Simulation summary

| crystal | space group | case | functional | result |
|---|---|---|---|---|
| TaB2 | P6/mmm, No. 191 | using the HfB2 cell parameters | PBE | lowest optical phonon frequency at Γ (imaginary shown as negative) 331.9 1/cm |
| HfTaNb2C4 | P4/mmm, No. 123 | - | MACE-MPA-0 (machine-learned potential) | lowest optical phonon frequency at Γ (imaginary shown as negative) 126.5 1/cm |
| TiWN | P3m1, No. 156 | - | MACE-MPA-0 (machine-learned potential) | lowest optical phonon frequency at Γ (imaginary shown as negative) 71.05 1/cm |
| CoNiSn2 | P4/mmm, No. 123 | - | LDA | lowest optical phonon frequency at Γ (imaginary shown as negative) 69.80 1/cm |
| WPtGe2 | Fm-3m, No. 225 | - | PBEsol | lowest optical phonon frequency at Γ (imaginary shown as negative) 130.7 1/cm; λ_ep 0.306; mean free path of electrons at 300 K 12.39 nm |
| TaNb2C3 | P-3m1, No. 164 | - | PBEsol | lowest optical phonon frequency at Γ (imaginary shown as negative) 125.3 1/cm; ab-plane electron-phonon resistivity at 300 K 18.97 μΩ cm; phonon-induced electrical resistivity in the c direction at 300 K 19.10 μΩ cm; λ_ep 0.767; mean free path of electrons at 300 K 4.248 nm |
| PtS | P42/mmc | -3% biaxial strain in the (100) plane | rev-vdW-DF2 | lowest optical phonon frequency at Γ (imaginary shown as negative) 105.9 1/cm |
| SnGeSi4 | I-4m2, No. 119 | - | LDA | lowest optical phonon frequency at Γ (imaginary shown as negative) 82.04 1/cm |